[vdW-DF3-opt2] CaCdCu4 [F-43m]: conventional cell volume (24 atoms) = 365.5 Å³
[GFN1-xTB (tight binding)] GaAlP2 [R3m]: unit cell volume (hexagonal axes) = 263.0 Å³, number of atoms in the cell = 12
[PET-MAD-S 1.6 (machine-learned potential)] KNaO6At2 [R3]: volume of the conventional unit cell (hexagonal axes, 30 atoms) = 496.9 Å³
[r²SCAN+U] CoMn(SeO3)2 [P21/c]: unit cell volume (Z = 2) = 238.2 Å³